First-principles data

Crystal & Space group & Case & Theory & Remark & Result \\
\hline
monoclinic LaAgMgTe$_3$ & P2$_1$/m, no. 11 & calculated at 300 K & r²SCAN+rVV10 & - & lattice thermal conductivity along the a axis 0.75 W m-1 K-1; lattice thermal conductivity along [010] 1.3 W m-1 K-1; lattice thermal conductivity along the c axis 0.74 W m-1 K-1 \\
tetragonal SrLa$_2$Sn$_9$ & P4/mmm, no. 123 & - & r²SCAN & metallic, and in good metals electrons carry most of the heat & K/G 1.97; v$_l$ 3.58 km s⁻¹; transverse sound velocity 1.97 km s⁻¹; mean acoustic wave velocity 2.20 km s⁻¹; T$_D$ 216 K; minimum lattice thermal conductivity κ$_{min}$ 0.46 W m-1 K-1 \\
DyAg4Cd & F-43m & - & r²SCAN & - & bulk modulus B 93 GPa \\
trigonal SrNi$_2$F$_6$ & P$\bar{3}$1m, no. 162 & - & r²SCAN+U & the magnetic order is undecided & net magnetization 0.4 μB per atom \\